Simulation summary

Formula & Space group & System & Method & Remark & Result \\
\hline
CrAl3 & I4/mmm & - & DFT-r2SCAN & not the ground state & lowest zone-center optical phonon frequency (negative if imaginary) 230.2 1/cm \\
ordered K2Si0.5Ge0.5P2 & I222 & - & DFT-r2SCAN & - & lowest zone-center optical phonon frequency (negative if imaginary) 80.24 1/cm; average high-frequency dielectric constant 5.179; polarization-averaged long-wavelength refractive index 2.276 \\
NaBC & P6_3/mmc & -1.5% biaxial strain in the (0001) plane & DFT-r2SCAN & - & lowest zone-center optical phonon frequency (negative if imaginary) 163.1 1/cm \\
Cd2Zr2Zn & I4/mmm & - & DFT-PBEsol & - & lowest zone-center optical phonon frequency (negative if imaginary) 76.37 1/cm; phonon-limited basal-plane resistivity at 300 K 18.40 micro-ohm cm; c-axis electron-phonon resistivity at 300 K 61.00 micro-ohm cm; electron-phonon coupling constant λ 0.393; average distance an electron travels between collisions at 300 K 6.812 nm \\
MoPt2Ni & P4/mmm & - & DFT-HSE06 & - & lowest zone-center optical phonon frequency (negative if imaginary) 103.7 1/cm \\
PbMg4SeTe4 & I4/mmm & at 2 GPa & DFT-PBEsol & - & lowest zone-center optical phonon frequency (negative if imaginary) 31.33 1/cm \\
RhPt2Zn & Cmmm & -4.5% biaxial strain in the (001) plane & PET-OMat-S (machine-learned potential) & - & lowest zone-center optical phonon frequency (negative if imaginary) 68.50 1/cm \\
La2Cu2Zn & Immm & - & DFT-PBEsol & - & lowest zone-center optical phonon frequency (negative if imaginary) 65.91 1/cm \\
BaCuSiGe2 & I4mm & - & PET-OMat-S (machine-learned potential) & - & lowest zone-center optical phonon frequency (negative if imaginary) 103.3 1/cm \\
Pd5Ge7 & I4mm & - & DFT-PBEsol & - & lowest zone-center optical phonon frequency (negative if imaginary) 62.10 1/cm \\
sphalerite-type CdTe & - & +3% shear strain between [001] and [110] & DFT-PBEsol & - & lowest zone-center optical phonon frequency (negative if imaginary) 140.2 1/cm \\
Ta6WPt & I4/mmm & - & DFT-HSE06 & - & lowest zone-center optical phonon frequency (negative if imaginary) 98.95 1/cm \\
Ta2NiAl3 & P6_3/mmc & - & SevenNet-l3i5 (machine-learned potential) & - & lowest zone-center optical phonon frequency (negative if imaginary) 76.81 1/cm \\
ordered Hg0.25Zn0.75S & Cm & at 1.5 GPa & Stillinger-Weber (force field) & - & lowest zone-center optical phonon frequency (negative if imaginary) 70.07 1/cm \\
Fe6CoNi & P-6m2 & - & EAM (force field) & - & lowest zone-center optical phonon frequency (negative if imaginary) 36.97 1/cm \\
BePb3S4 & I-42m & - & DFT-HSE06 & - & lowest zone-center optical phonon frequency (negative if imaginary) -64.79 1/cm \\